DFT results

Within rev-vdW-DF2, Ga₃InSe₂S₂ (P3m1, #156) is found to have a total spin moment of 0.00 μB per formula unit.
NaCuCO3 (P21/m) was studied in r²SCAN+rVV10, where its total spin moment equals 0.00 μB per formula unit.
Within mBEEF, Mn₄Ca₂N₂AsP (Amm2, #38) (remark: not the ground state) is found to have a total spin moment of 6.51 μB per formula unit.
Within HSE06 hybrid DFT, Cd₂OS (I-42d, #122) is found to have a total spin moment of 0.00 μB per formula unit.
Within r²SCAN+rVV10, InBi (P4/nmm) is found to have a total spin moment of 0.00 μB per formula unit.
Within HSE06 hybrid DFT, vanadium monoxide (VO) (Pmmn, #59) is found to have a total spin moment of 0.00 μB per formula unit.
Mg₃Mn₃O₁₀B₂ (P1, #1) was studied in r²SCAN+U, where its total spin moment equals 0.00 μB per formula unit.
Within r2SCAN meta-GGA, Pd4Ni4Pt (I4/mmm) is found to have a total spin moment of 5.33 μB per formula unit.
Within HSE06+D3, TlVO3 (R-3) is found to have a total spin moment of 0.00 μB per formula unit.
Within r2SCAN meta-GGA, Cu₄La₂Ba₃O₁₀ (I4mm, #107) is found to have a total spin moment of 0.00 μB per formula unit.
Within DFT (PBEsol), Al₂Cu₄Ni (R-3m, #166) is found to have a total spin moment of 0.00 μB per formula unit.
Within r²SCAN+U, Mo₂SrBaO₆ (I4/mmm, #139) is found to have a total spin moment of 0.00 μB per formula unit.
ThBe2Sn2 (P-3m1) was studied in r2SCAN meta-GGA, where its total spin moment equals 0.00 μB per formula unit.
W₂VO₆ (P4₂/mnm, #136) was studied in r²SCAN+U (remark: the magnetic order is undecided), where its total spin moment equals 5.00 μB per formula unit.
Within r2SCAN meta-GGA, Ti₃B₄C (R-3m, #166) is found to have a total spin moment of 0.00 μB per formula unit.
Er3Zn4Si4 (C2/m) was studied in r2SCAN meta-GGA (remark: 4f moments left out), where its total spin moment equals 0.00 μB per formula unit.
Within r²SCAN50, ZnMnF₄ (Pnc2, #30) (remark: not the ground state) is found to have a total spin moment of 5.00 μB per formula unit.
Within r²SCAN+U, rubidium hexafluoronickelate(IV) (Rb₂NiF₆) (Fm-3m, #225) is found to have a total spin moment of 0.00 μB per formula unit.
Within r²SCANh, Zr₅HfN₅ (C2/m, #12) is found to have a total spin moment of 0.00 μB per formula unit.
Within r2SCAN meta-GGA, AlCuGe₂As₄ (I-4, #82) is found to have a total spin moment of 0.00 μB per formula unit.
Within BEEF-vdW, La4CoIr3Ge4 (I-42m) (remark: another spin order may be lower) is found to have a total spin moment of 0.83 μB per formula unit.
Pd₇Rh₂ (Fmmm, #69) was studied in OFR2 (remark: doubtful; another spin order may be lower), where its total spin moment equals 3.85 μB per formula unit.
Cu₂AgCo₉ (P-1, #2) was studied in mBEEF (remark: another spin order may be lower), where its total spin moment equals 16.45 μB per formula unit.
UAsSe (P4/nmm, #129) was studied in r2SCAN meta-GGA, where its total spin moment equals 2.63 μB per formula unit.